{"compound": "Mn3Co3Si2", "space_group": "R3m, no. 160", "method": "DFT (r2SCAN)", "remark": "metallic, and in good metals electrons carry most of the heat", "carrier thermal conductivity LσT at 300 K calculated with PBEsol [W/m-K]": 4.9, "Pugh's ratio B/G": 1.48, "longitudinal sound velocity vL [km s⁻¹]": 6.55, "shear-wave speed cs [km s⁻¹]": 3.90, "vm [km s⁻¹]": 4.32, "θD [K]": 574, "minimal lattice thermal conductivity (k_min) [W/m-K]": 1.6}
{"compound": "LaNi4Ge", "space_group": "Cmmm, no. 65", "method": "DFT (r2SCAN)", "remark": "metallic, and in good metals electrons carry most of the heat", "κe (Wiedemann–Franz, 300 K) [W/m-K]": 27, "Pugh's ratio B/G": 2.66, "longitudinal sound velocity vL [km s⁻¹]": 5.03, "shear-wave speed cs [km s⁻¹]": 2.52, "vm [km s⁻¹]": 2.83, "θD [K]": 345, "minimal lattice thermal conductivity (k_min) [W/m-K]": 0.94}
{"compound": "Sc2HfInC", "space_group": "P4/mmm, no. 123", "method": "DFT (r2SCAN)", "remark": "metallic, and in good metals electrons carry most of the heat", "κe (Wiedemann–Franz, 300 K) [W/m-K]": 30, "Pugh's ratio B/G": 1.24, "longitudinal sound velocity vL [km s⁻¹]": 5.91, "shear-wave speed cs [km s⁻¹]": 3.68, "vm [km s⁻¹]": 4.06, "θD [K]": 457, "minimal lattice thermal conductivity (k_min) [W/m-K]": 1.1}
{"compound": "ScNbW4", "space_group": "F-43m", "method": "DFT (r2SCAN)", "remark": "metallic, and in good metals electrons carry most of the heat", "κe (Wiedemann–Franz, 300 K) [W/m-K]": 64, "Pugh's ratio B/G": 2.32, "longitudinal sound velocity vL [km s⁻¹]": 5.11, "shear-wave speed cs [km s⁻¹]": 2.67, "vm [km s⁻¹]": 2.99, "θD [K]": 341, "minimal lattice thermal conductivity (k_min) [W/m-K]": 0.85}